DFT results

## Ca₄Ta₂O₉ [P2₁/c], interstitial Ta, in the growth that favours it most
r²SCAN with HSE06 band edges results
E_form at the VBM (q = +4): -10.48 eV
E_form at the VBM (q = +2): -1.41 eV
E_form at the VBM (q = +1): 2.91 eV

## ZrTiPd [P4/nmm], -1.6% biaxial strain in the (001) plane
EAM (force field) results
remark: doubtful: it relaxed to a cell whose proportions differ from the given one's by over 8%
wavenumber of the lowest-lying optical phonon at the Brillouin zone centre (negative if imaginary): 86.47 cm-1

## Ba₂PtZn₃Sn₄ [P4̄m2]
DFT (r2SCAN) results
mean atoms-in-molecules (AIM) charge on Ba: 1.26 e
mean atoms-in-molecules (AIM) charge on Pt: -1.16 e
mean atoms-in-molecules (AIM) charge on Zn: -0.12 e
mean atoms-in-molecules (AIM) charge on Sn: -0.25 e

## rock-salt lanthanum monoarsenide [Fm3̄m], holes
HSE06+SOC results
thermoelectric power (TEP) at 900 K with doping of 1e+18 per cubic centimetre: -44 μV/K
thermoelectric power (TEP) at 900 K with doping of 1e+19 per cubic centimetre: -38 μV/K
thermoelectric power (TEP) at 900 K with doping of 1e+20 per cubic centimetre: 31 μV/K
thermoelectric power (TEP) at 900 K with doping of 1e+21 per cubic centimetre: 109 μV/K

## CaAs₂O₆ [P3̄1m]
DFT (r2SCAN) results
E_form: -1.94 eV atom⁻¹

## MoCr₃Al₂C₂ [P3m1], +1% biaxial strain in the (10-10) plane, other dimensions held
hybrid DFT (HSE06) results
theoretical band gap: 0.00 eV

## YCr4C4 [I4/m]
DFT (PBEsol) results
E_form: -0.27 eV atom⁻¹

## Ti₃GeO [Cmcm]
DFT (r2SCAN) results
principal EFG component Vzz at the Ge site: -3.77 ×10²¹ V/m²
quadrupole asymmetry parameter for germanium: 0.77
Ge quadrupolar coupling magnitude: 17.9 MHz
frequency of the uppermost Ge NQR line: 2.83 MHz
principal EFG component Vzz at the O site: 2.49 ×10²¹ V/m²
quadrupole asymmetry parameter for oxygen: 0.35

## Y₂ZnAl₃ [Fmmm]
DFT (r2SCAN) results
volume per atom: 20.9 Å³ per atom

## EuAl₂Cl₈ [P2/c]
r²SCAN+rVV10 results
theoretical minimum vertical gap between the valence and conduction bands: 1.83 eV

## BaPd₅As₃ [Cmcm]
DFT (r2SCAN) results
free-carrier plasma energy without interband screening: 2.47 eV
smallest principal value of unscreened ħω_p: 2.05 eV
lowest-energy plasmon: 12.41 eV
Q_LSP (−ε′/ε″) at 633 nm: 0.18
solar absorptance at zero transmittance: 44 %
light transmittance τv of a 10 nm layer: 31 %

## (010) Mo₃GeSi₅ surface [Imm2], 9.6 Å film
r²SCAN+SOC results
WF: 4.74 eV

## V₄WMn [P2/m]
DFT (r2SCAN) results
density ρ: 9.01 g cm⁻³

## Li₃CeSe₃ [R3̄]
r²SCAN shifted to the HSE06 gap results
refractive index n (λ → ∞): 2.00
high-frequency dielectric constant: 4.01
589 nm refractive index: 2.05
long-wavelength birefringence: 0.017
optical anisotropy Δn (589 nm): 0.018
νd: 30

## La₂ZnSb₄ [P4̄m2], on the lattice of Y2ZnSb4
SCAN results
density of states within about 0.2 eV of the Fermi energy: 0.328 states/eV per atom

## half-Heusler ZrPtSn
r²SCAN+rVV10 results
lattice thermal conductivity along the a axis at room temperature from the Boltzmann transport equation with r2SCAN: 17.49 W m-1 K-1
r2SCAN lattice thermal conductivity κL in the b direction at room temperature from the phonon Boltzmann equation: 17.49 W m-1 K-1
r2SCAN BTE lattice thermal conductivity along c at room temperature: 17.49 W m-1 K-1
phonon mean free path at 50% cumulative lattice thermal conductivity at room temperature (BTE, r2SCAN): 65.2 nm
directionally averaged lattice thermal conductivity κl at room temperature for a monoisotopic composition (Peierls–Boltzmann equation, r2SCAN): 18.45 W m-1 K-1
r2SCAN BTE 4ph share of heat-carrying phonon scattering at room temperature: 4.9 %